r²SCAN predicts that Y2Ni3Ir (R-3m) has an E_hull of 0.0 meV/atom, a cohesive energy of the solid of 5.42 eV atom⁻¹, a Fermi-level density of states of 1.05 per eV per atom, a γ_bare of 14.82 mJ/(mol K²), a mass per unit volume of 9.59 g cm⁻³ and a DFT+SOC formation energy of -0.533 eV atom⁻¹.

r²SCAN predicts that LaMn2GeC (Cmcm) has an E_hull of 59 meV/atom, a cohesive energy of the solid of 4.77 eV atom⁻¹, a Fermi-level density of states of 0.47 per eV per atom, a γ_bare of 5.50 mJ/(mol K²) and a mass per unit volume of 6.56 g cm⁻³.

r2SCAN+rVV10 predicts that Ba2Sr4As3F2 (I4/mmm) has an E_hull of 50 meV/atom, a cohesive energy of the solid of 4.17 eV atom⁻¹, a Fermi-level density of states of 0.25 per eV per atom, a γ_bare of 6.5 mJ/(mol K²) and a mass per unit volume of 4.76 g cm⁻³.

r2SCAN, harmonic, at constant volume gives LaIrGe3 (I4mm) a lattice specific heat at 298 K in the harmonic approximation (r2SCAN) of 119.0 J/(mol K).

r²SCAN predicts that ZrPd6Ag (P4/mmm) has an E_hull of 9 meV/atom, a cohesive energy of the solid of 4.62 eV atom⁻¹, a Fermi-level density of states of 0.62 per eV per atom, a γ_bare of 11.60 mJ/(mol K²) and a mass per unit volume of 11.04 g cm⁻³.

r²SCAN predicts that TiNiRhIn (F-43m) has an E_hull of 67 meV/atom, a cohesive energy of the solid of 4.82 eV atom⁻¹, a Fermi-level density of states of 0.34 per eV per atom, a γ_bare of 3.20 mJ/(mol K²) and a mass per unit volume of 9.05 g cm⁻³.

PBEsol+DMFT gives the (110) surface of Sc2ZrPd (P4/mmm) (4.6 Å film) a Sommerfeld coefficient of 11.744 mJ/(mol K²).

r²SCAN gives La5Mg2 (C2/m) an E_hull of 19 meV/atom, a cohesive energy of the solid of 3.36 eV atom⁻¹, a Fermi-level density of states of 0.96 per eV per atom, a γ_bare of 15.89 mJ/(mol K²) and a mass per unit volume of 5.08 g cm⁻³.

r²SCAN predicts that Hf4Ni3Rh (Pmm2) has an E_hull of 21 meV/atom, a cohesive energy of the solid of 6.20 eV atom⁻¹, a Fermi-level density of states of 0.65 per eV per atom, a γ_bare of 12.24 mJ/(mol K²), a mass per unit volume of 12.51 g cm⁻³ and a DFT+SOC formation energy of -0.599 eV atom⁻¹.

r²SCAN gives Ba2Au2SnAs (P-6m2) an E_hull of 23 meV/atom, a cohesive energy of the solid of 3.76 eV atom⁻¹, a Fermi-level density of states of 0.39 per eV per atom, a γ_bare of 5.52 mJ/(mol K²), a mass per unit volume of 7.99 g cm⁻³ and a DFT+SOC formation energy of -0.927 eV atom⁻¹.

r²SCAN predicts that Pt2Al with 2/16 substitution of Pt atoms by Cu has a relative formation volume ΔVf/V_elements of -5.82 %, a formation energy of -0.8835 eV/atom and a reaction energy for formation from competing phases of -0.0123 eV/atom.

PET-OMat, harmonic, at constant volume, on a structure that the potential relaxed and DFT didn't gives BaSc2Sn3 (C2/m) a harmonic heat capacity at 298 K by a learned potential of 144.6 J/(mol K).

PBEsol+DMFT gives CrPt4 (P-1) (-3.6% biaxial (100) strain at constant perpendicular cell length) a Sommerfeld coefficient of 19.070 mJ/(mol K²).

PBEsol+DMFT gives W2Pt4Ni3 (C2/m) a Sommerfeld coefficient of 11.268 mJ/(mol K²).

r²SCAN gives CeMgSi2 (I41/amd) an E_hull of 0.0 meV/atom, a cohesive energy of the solid of 4.34 eV atom⁻¹, a Fermi-level density of states of 0.42 per eV per atom, a γ_bare of 3.92 mJ/(mol K²) and a mass per unit volume of 4.38 g cm⁻³.

r2SCAN, harmonic, at constant volume gives Ho3Cu4Ge4 (Immm) a lattice specific heat at 298 K in the harmonic approximation (r2SCAN) of 262 J/(mol K).

PBEsol+DMFT gives V6GaNi (Pm-3) (1:1 superlattice) a Sommerfeld coefficient of 58.568 mJ/(mol K²).

r2SCAN+rVV10 gives Ag2HgSnTe2Se2 (Fmm2) an E_hull of 47 meV/atom, a cohesive energy of the solid of 2.81 eV atom⁻¹, a Fermi-level density of states of 0.015 per eV per atom, a γ_bare of 0.32 mJ/(mol K²), a mass per unit volume of 6.47 g cm⁻³ and a DFT+SOC formation energy of -0.190 eV atom⁻¹.

r2SCAN+U predicts that Cs2KCrF6 (Fm-3m) has a constant-volume heat capacity (Cv, 50 K) of 77 J/(mol K), a constant-volume heat capacity (Cv, 100 K) of 138 J/(mol K), a constant-volume heat capacity (Cv, 200 K) of 197 J/(mol K), a constant-volume heat capacity (Cv, 298 K) of 221 J/(mol K), a constant-volume heat capacity (Cv, 600 K) of 241 J/(mol K) and a constant-volume heat capacity (Cv, 1000 K) of 246 J/(mol K).

r²SCAN gives YCuO3 (P6_3cm) an E_hull of 70 meV/atom, a cohesive energy of the solid of 5.54 eV atom⁻¹, a Fermi-level density of states of 0.15 per eV per atom, a γ_bare of 1.75 mJ/(mol K²) and a mass per unit volume of 5.46 g cm⁻³.

PBEsol+DMFT gives Ti3CuAg2S8 (R-3m) a Sommerfeld coefficient of 10.08 mJ/(mol K²).

r2SCAN+U+rVV10 gives Ag6MnBr12 (R-3) an E_hull of 46 meV/atom, a Fermi-level density of states of 0.64 per eV per atom, a γ_bare of 28.7 mJ/(mol K²) and a mass per unit volume of 5.44 g cm⁻³.

r2SCAN+rVV10 predicts that an amorphous solid of 64.5% SiO2, 35.5% Na2O by moles (remark: a learned potential made the glass; the cells have voids) has a S_vib at T = 300 K of 2.29 k_B per atom and a zero-point energy (ZPE) of 82.9 meV/atom.

r²SCAN gives La2IrPdAu (P4/nmm) an E_hull of 79 meV/atom, a cohesive energy of the solid of 5.30 eV atom⁻¹, a Fermi-level density of states of 0.34 per eV per atom, a γ_bare of 4.00 mJ/(mol K²), a mass per unit volume of 10.59 g cm⁻³ and a DFT+SOC formation energy of -0.774 eV atom⁻¹.